Simulation summary

Within r2SCAN with HSE06 band edges, the aluminum self-interstitial (Alᵢ) in GaAl₇N₈ (space group No. 8) is found to have a transition level above valence band (+3/+1) of 2.96 eV, a transition level below conduction band (+3/+1) of 2.26 eV, a transition level above valence band (+1/0) of 4.57 eV and a transition level below conduction band (+1/0) of 0.66 eV. Within DFT-r2SCAN, Mn₂Co₂Ir₂AlSi (space group No. 115) is found to have a shear modulus of 105 GPa, a Young's modulus of 272 GPa, a Poisson ratio of 0.30, a density of 11.1 g/cm³, a hydrostatic bulk modulus of 223 GPa and a universal anisotropy index of 0.69.